* BaMg2In4Ga intermetallic (R-3m, No. 166): DFT (r2SCAN) R(450 nm) 74 %, R(550 nm) 76 %, R(633 nm) 76 %, R(650 nm) 76 %
* ZnIn2SnP4 (I-4): r²SCAN+rVV10 Debye average elastic wave velocity (vm) 3.15 km/s, max. P-wave velocity VP over all directions 5.50 km/s, speed of the slowest acoustic mode in its slowest direction 2.30 km/s, characteristic acoustic impedance of the polycrystalline material 24.1 MRayl, minimum lattice thermal conductivity at 300 K (Cahill model) 0.67 W/(m K)
* Cs3LiCr2Cl9 (C2/m): r²SCAN+U+rVV10 effective DOS Nv (T = 300 K) 1.8e+20 cm^-3, spacing between the uppermost valence band and the next one of like spin 1.41 eV, absolute energy difference between the majority- and minority-spin VBMs 1.76 eV
* RbSrI2Cl (P4/mmm, No. 123): r²SCAN+rVV10 shifted to the HSE06 gap direct absorption onset at α = 1 μm⁻¹ 4.91 eV, calculated absorption onset relative to the band gap 0.33 eV, direct absorption onset at α = 10 μm⁻¹ 5.54 eV, 589 nm absorption coefficient due to k-conserving transitions 0.00 per μm, theoretical maximum power conversion efficiency of a 0.5 μm thick solar cell from direct absorption 0.0 %
* Mo2CoPt (Pmmm): DFT (r2SCAN) average QTAIM atomic volume of Mo 13.6 Å³, average QTAIM atomic volume of Co 11.8 Å³, average QTAIM atomic volume of Pt 18.0 Å³
* La3CrWO6S3 (P63/m): DFT (r2SCAN) effective mass of conduction electrons within the a–b plane 28 m_e, electron effective mass along c 4.1 m_e
* Ti2Pt2GaBi intermetallic (I-42d, No. 122): DFT (r2SCAN) average QTAIM atomic volume of Ti 11.2 Å³, average QTAIM atomic volume of Pt 26.4 Å³, average QTAIM atomic volume of Ga 15.9 Å³, average QTAIM atomic volume of Bi 25.7 Å³
* gadolinium bismuth oxide (GdBiO4) (C2/c, No. 15), (110) face, O termination above Bi: DFT (r2SCAN) surface relaxation Δz of the outer O atoms (relative to the slab center, outward positive) -0.75 Å
* Cu3FeS4 (P-43m): DFT (r2SCAN) ε1 at 633 nm 3.7, imaginary part of the dielectric function at 633 nm 9.7
* C2H7BF4N4O (P21/c, No. 14): r²SCAN+rVV10 electron DOS effective mass 15 m_e, effective density of states at the conduction band edge at 300 K 1.5e+21 cm^-3, spacing of the two lowest CBs 0.00 eV, hole effective mass mp* 24 m_e, valence-band density-of-states effective mass 22 m_e, effective DOS Nv (T = 300 K) 2.6e+21 cm^-3
* strontium tin tungsten oxide (SrSnWO6) (P312, No. 149): PET-OMat-S (machine-learned potential) compression modulus 87 GPa
* FeCo3Pt (P21/m): DFT (r2SCAN) electronic DOS at the Fermi energy 0.68 per eV per atom